Calculated properties

compound; symmetry; functional; result
HfRhCuSi2; I-4m2; GGA-PBEsol; unit cell volume (10 atoms) 143.4 Å³
SrN3I; #11; GGA-PBEsol; unit cell volume (10 atoms) 197.7 Å³
rhombohedral B4C; #166; HSE; unit cell volume (hexagonal axes, Z = 9) 328.9 Å³
VMoBr6; #148; GGA-PBEsol; "unit cell volume (hexagonal axes) 598.6 Å³; number of formula units Z 3"
WC-type MoC; -; rSCAN; "unit cell volume 20.57 Å³; number of atoms in the cell 2; volume per atom 10.29 Å³"
NbMo4; #87; PET-OMat-S (machine-learned potential); "unit cell volume (10 atoms) 162.5 Å³; volume per atom 16.25 Å³"
PdSi; #198; PET-MAD-S 1.6 (machine-learned potential); "unit cell volume 113.2 Å³; number of atoms in the cell 8"
MgB4; #62; r²SCAN; "unit cell volume (Z = 4) 177.6 Å³; volume per atom 8.880 Å³"
B2 YIr; -; HSE; "unit cell volume (Z = 1) 39.53 Å³; volume per atom 19.76 Å³"
MgLaPd2Al; P4/nmm; r2SCAN+rVV10; "unit cell volume 204.9 Å³; number of formula units Z 2"
D022 NbAl3; -; GGA-PBEsol; "unit cell volume 125.0 Å³; number of atoms in the cell 8"
MgZrSi; #129; r2SCAN+rVV10; "unit cell volume 110.2 Å³; number of formula units Z 2; volume per atom 18.37 Å³"
Eu2RhSi3; #191; PBE+U; "unit cell volume 264.6 Å³; number of formula units Z 2"
LaTa3O9; #62; r²SCAN; "unit cell volume (Z = 4) 634.4 Å³; volume per atom 12.20 Å³"
Ba4SbAsO; I4mm; r2SCAN+rVV10; "unit cell volume 482.9 Å³; number of formula units Z 2; volume per atom 34.49 Å³"
MgGaAlS3Se; Cc; HSE; "unit cell volume 645.5 Å³; number of atoms in the cell 28"
Ni16Ti7GeO32; P-43m; HSE; "unit cell volume 575.7 Å³; number of formula units Z 1"
ordered Si0.5Ge0.125Sn0.375; #25; PET-OMAD-S (machine-learned potential); unit cell volume (8 atoms) 201.8 Å³
SrYAu2Ga2; #164; r²SCAN; "unit cell volume 137.4 Å³; number of atoms in the cell 6; volume per atom 22.91 Å³"
AgNCO; P21/m; HSE06+D3; "unit cell volume 127.6 Å³; number of atoms in the cell 8"
ZrAgIn; #187; r²SCAN; "unit cell volume 185.7 Å³; number of formula units Z 3"
BaSeF; #12; r²SCAN; "unit cell volume 295.8 Å³; number of formula units Z 4; volume per atom 24.65 Å³"
InAlTe3; #9; r²SCAN; "unit cell volume 700.1 Å³; number of formula units Z 4; volume per atom 35.01 Å³"
Sr4V6WO16; #217; PBE+U; "unit cell volume 1056 Å³; number of formula units Z 2"
TaV3Ru4; #166; r²SCAN; unit cell volume (hexagonal axes, 24 atoms) 339.1 Å³
Mg3SnO; #221; HSE; unit cell volume (5 atoms) 82.13 Å³
KVSe2; #166; r²SCAN; unit cell volume (hexagonal axes, 12 atoms) 287.4 Å³
CrSbBi; #12; r2SCAN+rVV10; "unit cell volume 281.1 Å³; number of atoms in the cell 12"
CsGaPH; P3m1; SOGGA11-X; unit cell volume (4 atoms) 94.37 Å³
Rb2AsOF5; #107; SevenNet-0 (machine-learned potential); "unit cell volume (Z = 2) 334.9 Å³; volume per atom 18.61 Å³"
GeSb2Se4; #160; r2SCAN+rVV10; unit cell volume (hexagonal axes, Z = 3) 544.5 Å³
Cd3S2O; #9; HSE; "unit cell volume 527.6 Å³; number of formula units Z 4"